Computed values

Sc$_{3}$Rh$_{2}$Si$_{2}$ (space group Pbcm) / r2SCAN meta-GGA / scandium 3d density of states at the Fermi energy per eV per scandium atom: 0.80 / rhodium 4d density of states at the Fermi energy per eV per rhodium atom: 0.28 / silicon 3p density of states at the Fermi energy per eV per silicon atom: 0.27
NiTi2O6 (space group P42/mnm) / r2SCAN+U / formation enthalpy: -2.3 eV per atom
C16H14N4NiO6S4 (space group P-1) / r2SCAN+rVV10 / density-of-states mass of conduction electrons: 3.9 m_e / N$_{c}$ at 300 K: 1.9e+20 per cm³ / energy of the next conduction band above the lowest one: 0.21 eV / m$_{h}$*: 20 m_e / density-of-states mass m$_{d}$* for holes: 9.2 m_e / N$_{V}$ (300 K): 7e+20 per cm³
WRuO4 (space group Cmmm), neutral O vacancy (next to 2 Ru and 1 W), 24-atom cell, from the pure elements / DFT (PBEsol) / formation enthalpy: 4.2 eV
Cs$_{2}$SeF$_{2}$Cl$_{4}$ (space group I4/mmm), +1.5% axial strain in the [110] direction / r2SCAN meta-GGA / lowest optical-branch frequency at the BZ center (negative for an imaginary mode): -28.70 cm⁻¹ / ⟨ε$_{∞}$⟩: 2.859 / directionally averaged long-wavelength refractive index: 1.691
Na$_{2}$CuHgBr$_{6}$ (space group P1) / r2SCAN+U+rVV10 / electric field gradient V$_{zz}$ at Cu: -9.44 ×10²¹ V/m² / Cu quadrupolar asymmetry parameter η$_{Q}$: 0.02 / Cu NQCC (absolute value): 50.2 MHz / highest Cu NQR frequency: 25.1 MHz
WCo$_{3}$Al$_{2}$ (space group P4/mmm), +1.5% biaxial (001) strain at constant perpendicular cell length / r2SCAN meta-GGA / average nearest-neighbor distance: 2.482 Å / distance from cobalt to the closest atom in its first coordination shell: 2.449 Å / longest Co bond length in the first coordination shell: 2.930 Å
La$_{2}$IrSi$_{2}$ (space group C2/m) / r2SCAN meta-GGA / interband contribution to ε$_{2}$ at 0.5 eV: 50 / interband contribution to ε$_{2}$ at 0.75 eV: 34 / interband contribution to ε$_{2}$ at 1 eV: 24 / interband contribution to ε$_{2}$ at 1.25 eV: 20 / interband contribution to ε$_{2}$ at 1.5 eV: 20 / interband contribution to ε$_{2}$ at 2 eV: 15
HfCoZn (space group Cmcm) / r2SCAN meta-GGA / formation enthalpy: -0.3 eV per atom
L12 MnPt3 (space group Pm-3m), -1.6% biaxial strain in the (110) plane / DFT (PBEsol) / lowest optical-branch frequency at the BZ center (negative for an imaginary mode): 121.7 cm⁻¹
BiAsO$_{4}$ (010) (space group P2$_{1}$/c), terminated by a half-occupied layer of O, with O, BiO, As, O, O, As, BiO, O, 2 O and O beneath, from the bulk band edges / HSE06 hybrid DFT / E$_{vac}$ − E$_{VBM}$: 8.6 eV
delafossite AgAlO$_{2}$ (space group R$\bar{3}$m), Vac$_{\mathrm{Ag}}$, host decomposition products as atomic reservoirs / r2SCAN with HSE06 band edges / E$_{form}$ at the VBM (q = 0): 2.08 eV / E$_{form}$ at the VBM (q = -1): 2.23 eV